DFT results

Q: What does the Bethe-Salpeter equation (on r2SCAN's bands, from G0W0's gap) give for NdBr$_{2}$Cl [Pm, #6] (remark: 4f levels left out)?
A: The calculated first bright exciton energy (based on the G0W0 gap) is 5.56 eV.

Task: estimate the the Bethe-Salpeter equation (on r2SCAN's bands, from G0W0's gap) result for BaTe3O8 [P42/m] (gap: G0W0).
Answer: calculated first bright exciton energy (based on the G0W0 gap) 4.23 eV

Q: What does the Bethe-Salpeter equation (on r2SCAN's bands, from G0W0's gap) give for (C$_{2}$H$_{6}$)(CH$_{4}$)(HCl)$_{2}$(PCl$_{2}$F) [P-1, #2]?
A: The calculated first bright exciton energy (based on the G0W0 gap) is 5.70 eV.